Computed values

[DFT-HSE06] CmTc2O8 (P-3m1): calculated spin-resolved band gap (one channel) = 4.37 eV